Calculated properties

## hexagonal ZnO(11-20) deposited on ferroelectric orthorhombic ZrO<sub>2</sub>(210)
r2SCAN+rVV10 with HSE06 band edges results
valence band offset ΔE<sub>v</sub> (positive if lower in the substrate): 0.666 eV
conduction band offset ΔE<sub>c</sub> (positive if lower in the substrate): -2.31 eV

## hexagonal CaTa<sub>4</sub>O<sub>11</sub>(10-12) deposited on hexagonal GaN(10-10)
r2SCAN+rVV10 with HSE06 band edges results
valence band offset ΔE<sub>v</sub> (positive if lower in the substrate): -1.31 eV
conduction band offset ΔE<sub>c</sub> (positive if lower in the substrate): 0.45 eV

## orthorhombic AlGaN<sub>2</sub>(110) [wurtzite (10-10)] deposited on trigonal Se(10-10), coincidence cell 2
r2SCAN+rVV10 with HSE06 band edges results
valence band offset ΔE<sub>v</sub> (positive if lower in the substrate): -0.986 eV
conduction band offset ΔE<sub>c</sub> (positive if lower in the substrate): 1.83 eV

## monoclinic ScAl<sub>3</sub>N<sub>4</sub>(010) [wurtzite (11-20)] deposited on 4H SiC(11-20)
r2SCAN+rVV10 with HSE06 band edges results
valence band offset ΔE<sub>v</sub> (positive if lower in the substrate): -1.91 eV
conduction band offset ΔE<sub>c</sub> (positive if lower in the substrate): -0.0120 eV

## tetragonal CuGaTe<sub>2</sub>(110) deposited on cubic AlSb(110)
r2SCAN+rVV10 results
valence band offset ΔE<sub>v</sub> (positive if lower in the substrate): 0.26 eV

## 6H SiC(10-10) deposited on orthorhombic PbZrO<sub>3</sub>(011)
r2SCAN+rVV10 with HSE06 band edges results
valence band offset ΔE<sub>v</sub> (positive if lower in the substrate): 1.64 eV
conduction band offset ΔE<sub>c</sub> (positive if lower in the substrate): 1.02 eV

## Fm-3m LaP(100) on Pnma YF3(010)
r2SCAN+rVV10 with HSE06 band edges results
valence band offset ΔE<sub>v</sub> (positive if lower in the substrate): 7.01 eV
conduction band offset ΔE<sub>c</sub> (positive if lower in the substrate): -3.23 eV

## hexagonal In<sub>2</sub>Se<sub>3</sub>(10-10) deposited on rhombohedral RbDyS<sub>2</sub>(0001)
r2SCAN+rVV10 with HSE06 band edges results
remark: 4f levels left out
valence band offset ΔE<sub>v</sub> (positive if lower in the substrate): -0.0861 eV
conduction band offset ΔE<sub>c</sub> (positive if lower in the substrate): -1.36 eV

## orthorhombic ZnSb(010) deposited on cubic ZnGa<sub>2</sub>O<sub>4</sub>(110)
r2SCAN+rVV10 with HSE06 band edges results
valence band offset ΔE<sub>v</sub> (positive if lower in the substrate): 4.02 eV

## orthorhombic Sr<sub>3</sub>As<sub>4</sub>(110) deposited on monoclinic Al<sub>2</sub>O<sub>3</sub>(100)
r2SCAN+rVV10 with HSE06 band edges results
valence band offset ΔE<sub>v</sub> (positive if lower in the substrate): 4.12 eV
conduction band offset ΔE<sub>c</sub> (positive if lower in the substrate): -1.39 eV

## orthorhombic Ag<sub>2</sub>GeO<sub>3</sub>(001) deposited on orthorhombic KAuO<sub>2</sub>(011)
r2SCAN+rVV10 with HSE06 band edges results
valence band offset ΔE<sub>v</sub> (positive if lower in the substrate): 0.63 eV
conduction band offset ΔE<sub>c</sub> (positive if lower in the substrate): -1.03 eV

## tetragonal SnO<sub>2</sub>(100) deposited on monoclinic HfSe<sub>3</sub>(001)
r2SCAN+rVV10 with HSE06 band edges results
valence band offset ΔE<sub>v</sub> (positive if lower in the substrate): -2.98 eV
conduction band offset ΔE<sub>c</sub> (positive if lower in the substrate): -0.95 eV

## Ia-3 Dy2O3(110) on F-43m SiGe(110)
r2SCAN+rVV10 with HSE06 band edges results
remark: 4f levels left out
valence band offset ΔE<sub>v</sub> (positive if lower in the substrate): -4.02 eV
conduction band offset ΔE<sub>c</sub> (positive if lower in the substrate): 0.47 eV

## I-42d ZnSnP2(100) on P-4m2 Si3Ge(110) [diamond structure (100)]
r2SCAN+rVV10 with HSE06 band edges results
remark: not checked against measurements
valence band offset ΔE<sub>v</sub> (positive if lower in the substrate): -0.70 eV
conduction band offset ΔE<sub>c</sub> (positive if lower in the substrate): 0.19 eV

## α-SrTa<sub>2</sub>O<sub>6</sub>(001) deposited on cubic Si(110)
r2SCAN+rVV10 with HSE06 band edges results
valence band offset ΔE<sub>v</sub> (positive if lower in the substrate): -4.07 eV
conduction band offset ΔE<sub>c</sub> (positive if lower in the substrate): -0.386 eV

## Fm-3m ZrO2(111) on P-1 In4Sn3O12(01-1)
r2SCAN+rVV10 with HSE06 band edges results
valence band offset ΔE<sub>v</sub> (positive if lower in the substrate): 0.358 eV
conduction band offset ΔE<sub>c</sub> (positive if lower in the substrate): 2.57 eV